Calculations on orthorhombic HgCdAsBr in Pmma, No. 51 with r2SCAN+rVV10 yield a largest principal effective mass of holes of 6.68 m₀, an energy separation between the highest and second-highest valence bands at the VBM k-point of 0.20 eV, a closest approach in energy of the next band to the lowest conduction band in the vicinity of the CBM of 0.83 eV, a minimum energy spacing between the highest and second-highest valence bands near the band edge of 0.00 eV, an energy separation between the CBM and the opposite-spin conduction band edge of 0.00 eV and a magnitude of the exchange splitting of the valence band edge of 0.00 eV.
Calculations on chalcopyrite ZnSiAs2 with r2SCAN+rVV10 yield a largest principal effective mass of holes of 0.39 m₀, an energy separation between the highest and second-highest valence bands at the VBM k-point of 0.13 eV, a closest approach in energy of the next band to the lowest conduction band in the vicinity of the CBM of 0.16 eV and a minimum energy spacing between the highest and second-highest valence bands near the band edge of 0.06 eV.
With r2SCAN+rVV10, we obtain for monoclinic PbInF7 in P21, No. 4 a largest principal effective mass of holes of 47.37 m₀, an energy separation between the highest and second-highest valence bands at the VBM k-point of 0.11 eV, a closest approach in energy of the next band to the lowest conduction band in the vicinity of the CBM of 1.64 eV, a minimum energy spacing between the highest and second-highest valence bands near the band edge of 0.00 eV, an energy separation between the CBM and the opposite-spin conduction band edge of 0.00 eV and a magnitude of the exchange splitting of the valence band edge of 0.00 eV.
With DFT (r2SCAN), we obtain for trigonal CaMgZnN2 in P3m1, No. 156 a largest principal effective mass of holes of 1.78 m₀, an energy separation between the highest and second-highest valence bands at the VBM k-point of 0.00 eV, a min[E_CB2(k) − E_CB1(k)] for k near the CBM of 2.84 eV, a minimum energy spacing between the highest and second-highest valence bands near the band edge of 0.00 eV, an energy separation between the CBM and the opposite-spin conduction band edge of 0.00 eV and a magnitude of the exchange splitting of the valence band edge of 0.00 eV.
Calculations on rhombohedral NaNbN2 in R-3m, No. 166 with r2SCAN+rVV10 yield a largest principal effective mass of holes of 13.59 m₀, an energy separation between the highest and second-highest valence bands at the VBM k-point of 0.00 eV, a closest approach in energy of the next band to the lowest conduction band in the vicinity of the CBM of 2.21 eV and a minimum energy spacing between the highest and second-highest valence bands near the band edge of 0.00 eV.
With r2SCAN+rVV10, we obtain for pyrite-type MgTe2 a largest principal effective mass of holes of 0.57 m₀, an energy separation between the highest and second-highest valence bands at the VBM k-point of 0.18 eV, a closest approach in energy of the next band to the lowest conduction band in the vicinity of the CBM of 0.90 eV and a minimum energy spacing between the highest and second-highest valence bands near the band edge of 0.00 eV.
Calculations on monoclinic Na2MgSnS4 in P2/m, No. 10 with DFT (r2SCAN) yield a largest principal effective mass of holes of 14.01 m₀, an energy separation between the highest and second-highest valence bands at the VBM k-point of 0.25 eV, a min[E_CB2(k) − E_CB1(k)] for k near the CBM of 3.38 eV, a minimum energy spacing between the highest and second-highest valence bands near the band edge of 0.11 eV, an energy separation between the CBM and the opposite-spin conduction band edge of 0.00 eV and a magnitude of the exchange splitting of the valence band edge of 0.00 eV.
With r2SCAN+rVV10, we obtain for orthorhombic Be2AlAsSe2 in Pmn21, No. 31 (remark: or more) a largest principal effective mass of holes of 50 m₀.
Calculations on tetragonal Hg2GeSe4 in I-4, No. 82 with r2SCAN+rVV10 yield a largest principal effective mass of holes of 0.68 m₀, an energy separation between the highest and second-highest valence bands at the VBM k-point of 0.00 eV, a closest approach in energy of the next band to the lowest conduction band in the vicinity of the CBM of 1.51 eV and a minimum energy spacing between the highest and second-highest valence bands near the band edge of 0.00 eV.
With DFT (r2SCAN), we obtain for orthorhombic BaCdO2 in Pnma, No. 62 a largest principal effective mass of holes of 7.071 m₀ and an energy separation between the highest and second-highest valence bands at the VBM k-point of 0.08 eV.
With DFT (r2SCAN), we obtain for ReAlSi in Imm2 a largest principal effective mass of holes of 14.37 m₀, a hole density-of-states effective mass of 0.73 m₀, an energy separation between the highest and second-highest valence bands at the VBM k-point of 0.94 eV, a minimum energy spacing between the highest and second-highest valence bands near the band edge of 0.66 eV, an e–h directional contrast of 15.9 and a max(⟨me*⟩, ⟨mh*⟩) of 0.56 m₀.
Calculations on orthorhombic Ag2SrGeS4 in I222, No. 23 with DFT (r2SCAN) yield a largest principal effective mass of holes of 0.886 m₀ and an energy separation between the highest and second-highest valence bands at the VBM k-point of 1.89 eV.
Calculations on orthorhombic NaZn2GaO4 in Pmn21, No. 31 with DFT (r2SCAN) yield a largest principal effective mass of holes of 3.14 m₀, an energy separation between the highest and second-highest valence bands at the VBM k-point of 0.03 eV, a closest approach in energy of the next band to the lowest conduction band in the vicinity of the CBM of 3.86 eV and a minimum energy spacing between the highest and second-highest valence bands near the band edge of 0.01 eV.
With DFT (r2SCAN), we obtain for α-LaS2 in P21/c a largest principal effective mass of holes of 6.63 m₀, an energy separation between the highest and second-highest valence bands at the VBM k-point of 0.00 eV, a closest approach in energy of the next band to the lowest conduction band in the vicinity of the CBM of 1.16 eV, a minimum energy spacing between the highest and second-highest valence bands near the band edge of 0.00 eV and a Nv*K* (holes) of 6.6.
Calculations on HgV2O6 in C2/m with DFT (r2SCAN) yield a largest principal effective mass of holes of 7.32 m₀, an energy separation between the highest and second-highest valence bands at the VBM k-point of 0.64 eV, a closest approach in energy of the next band to the lowest conduction band in the vicinity of the CBM of 0.02 eV, a minimum energy spacing between the highest and second-highest valence bands near the band edge of 0.36 eV, an energy separation between the CBM and the opposite-spin conduction band edge of 0.00 eV and a magnitude of the exchange splitting of the valence band edge of 0.00 eV.
Calculations on tetragonal Ag2FeGaS4 in I-4, No. 82 with r2SCAN+rVV10 yield a largest principal effective mass of holes of 4.02 m₀, an energy separation between the highest and second-highest valence bands at the VBM k-point of 0.08 eV, a closest approach in energy of the next band to the lowest conduction band in the vicinity of the CBM of 0.00 eV and a minimum energy spacing between the highest and second-highest valence bands near the band edge of 0.00 eV.
Calculations on tetragonal CsNaO in P4/nmm, No. 129 with a calculation of effective masses (r2SCAN on HSE06's structure, without spin-orbit coupling) (remark: or more) yield a largest principal effective mass of holes of 50 m₀.
With DFT (r2SCAN), we obtain for pyrargyrite Ag3SbS3 a largest principal effective mass of holes of 0.94 m₀, an energy separation between the highest and second-highest valence bands at the VBM k-point of 1.26 eV, a closest approach in energy of the next band to the lowest conduction band in the vicinity of the CBM of 0.45 eV, a minimum energy spacing between the highest and second-highest valence bands near the band edge of 1.11 eV and a max(⟨me*⟩, ⟨mh*⟩) of 0.53 m₀.
With DFT (r2SCAN), we obtain for AuBr in P42/ncm a largest principal effective mass of holes of 17.84 m₀, an energy separation between the highest and second-highest valence bands at the VBM k-point of 0.00 eV, a closest approach in energy of the next band to the lowest conduction band in the vicinity of the CBM of 0.89 eV, a minimum energy spacing between the highest and second-highest valence bands near the band edge of 0.00 eV and an average in-plane electron effective mass (r2SCAN) of 0.69 m₀.
Calculations on InGaBr2 in Pmma with DFT (r2SCAN) yield a largest principal effective mass of holes of 4.35 m₀, an energy separation between the highest and second-highest valence bands at the VBM k-point of 1.01 eV, a closest approach in energy of the next band to the lowest conduction band in the vicinity of the CBM of 0.77 eV, a minimum energy spacing between the highest and second-highest valence bands near the band edge of 0.98 eV, an energy separation between the CBM and the opposite-spin conduction band edge of 0.00 eV and a magnitude of the exchange splitting of the valence band edge of 0.00 eV.
With r2SCAN+rVV10, we obtain for monoclinic Sr2GaNbO6 in C2/m, No. 12 a largest principal effective mass of holes of 5.13 m₀, an energy separation between the highest and second-highest valence bands at the VBM k-point of 0.07 eV, a closest approach in energy of the next band to the lowest conduction band in the vicinity of the CBM of 0.00 eV, a minimum energy spacing between the highest and second-highest valence bands near the band edge of 0.00 eV, an energy separation between the CBM and the opposite-spin conduction band edge of 0.00 eV and a magnitude of the exchange splitting of the valence band edge of 0.00 eV.
With r2SCAN+rVV10, we obtain for tetragonal GeP2 in P-421m, No. 113 a largest principal effective mass of holes of 0.69 m₀, an energy separation between the highest and second-highest valence bands at the VBM k-point of 0.14 eV, a closest approach in energy of the next band to the lowest conduction band in the vicinity of the CBM of 0.92 eV, a minimum energy spacing between the highest and second-highest valence bands near the band edge of 0.00 eV and a limited electron DOS mass of 0.78 m₀.
With DFT (r2SCAN), we obtain for Ba3AgAuO5 in C2/c a largest principal effective mass of holes of 35.54 m₀, an energy separation between the highest and second-highest valence bands at the VBM k-point of 0.06 eV, a closest approach in energy of the next band to the lowest conduction band in the vicinity of the CBM of 0.46 eV, a minimum energy spacing between the highest and second-highest valence bands near the band edge of 0.00 eV, an energy separation between the CBM and the opposite-spin conduction band edge of 0.00 eV and a magnitude of the exchange splitting of the valence band edge of 0.00 eV.
With DFT (r2SCAN), we obtain for orthorhombic TlF in Pbcm, No. 57 a largest principal effective mass of holes of 3.55 m₀, an energy separation between the highest and second-highest valence bands at the VBM k-point of 0.02 eV, a closest approach in energy of the next band to the lowest conduction band in the vicinity of the CBM of 0.00 eV, a minimum energy spacing between the highest and second-highest valence bands near the band edge of 0.00 eV, a max(⟨me*⟩, ⟨mh*⟩) of 2.61 m₀ and a mean effective mass ratio max(me*, mh*)/min(me*, mh*) of 6.45.